First-principles data

formula & space group & system & method & remark & result \\
\hline
MgO & Fm$\bar{3}$m & Al$_{Mg}$-N$_{O}$ associate & HSE06 & - & transition level above valence band (+2/+1) 0.54 eV; transition level below conduction band (+2/+1) 6.00 eV; transition level above valence band (+1/0) 1.77 eV; transition level below conduction band (+1/0) 4.77 eV \\
AuAlTe$_{2}$ & Cc & - & r2SCAN+rVV10 & - & energy above hull 44 meV/atom; cohesive energy 3.45 eV/atom; density 6.64 g/cm³; formation energy with spin-orbit coupling -0.291 eV/atom \\
Y$_{4}$Ga$_{2}$O$_{9}$ & P2$_{1}$/c & calculated at 300 K & r2SCAN & - & lattice thermal conductivity 2.8 W/(m K); isotopically pure lattice thermal conductivity 2.8 W/(m K); lattice thermal conductivity in 100 nm grains 2.0 W/(m K); lattice thermal diffusivity 1.2 mm²/s; isochoric heat capacity 2.34 MJ/(m³ K); heat capacity weighted anharmonic linewidth percent of frequency 3.2 \\
La$_{6}$RuIr$_{2}$Br$_{3}$ & C2/m & - & r2SCAN+rVV10 & - & states at the Fermi level 0.38 per eV per atom \\
HfZrO4 & P21 & - & HSE06 & - & electronic permittivity 4.56; refractive index 2.14; birefringence 0.052; reflectance below the gap 0.131; electronic polarisability 8.75 Å³ per formula unit \\
Ba2YTaO6 & Fm-3m & O vacancy & DD-RSH-CAM & further charges may be stable; The perfect crystal gains by a distortion that a defect or a carrier set off in another calculation, so it is probably unstable at 0 K, and these numbers are for the undistorted form & transition level above valence band (+2/+1) 4.11 eV; transition level below conduction band (+2/+1) 2.11 eV; transition level above valence band (+1/0) 4.98 eV; transition level below conduction band (+1/0) 1.24 eV \\
BaAlCuAs$_{2}$ & I$\bar{4}$m2 & - & HSE06 & - & lowest optical phonon at the zone centre (negative if imaginary) 61.80 cm⁻¹ \\
LiTaIrAl & F$\bar{4}$3m & - & PBEsol & - & lowest optical phonon at the zone centre (negative if imaginary) 172.5 cm⁻¹; mean electronic relative permittivity 20.84; long-wavelength refractive index (mean over directions) 4.565; birefringence (extraordinary less ordinary index) 0.000 \\
RbH$_{5}$P$_{2}$O$_{8}$ & C2/c & - & r2SCAN & - & distance to the next valence band 0.00 eV \\
Na$_{3}$MnRh$_{2}$Se$_{6}$ & C2/m & - & r2SCAN & - & nearest neighbours (Rh–Se) 2.52 Å; nearest neighbours (Mn–Se) 2.58 Å; nearest neighbours (Na–Se) 2.90 Å \\
LaPd$_{6}$Ge$_{4}$ & P$\bar{6}$m2 & - & r2SCAN & - & permittivity at 633 nm (ε1) 0.18; permittivity at 633 nm (ε2) 17 \\
SrZnOTe & P6$_{3}$mc & - & r2SCAN & - & electron mass (in the ab plane) 0.23 m_e; electron mass (along c) 0.25 m_e \\